crystal, symmetry, functional, cell volume per atom [Å3/atom]
CdZn2In2O6, "R3m, #160", HSE06, 13.5
Pd3Cu2Au6, P-1, r2SCAN, 15.8
Na2BrI, R-3m, PET-OMAD-S (machine-learned potential), 29.5
Zr3Pt2, "P4/mbm, #127", r2SCAN, 19.9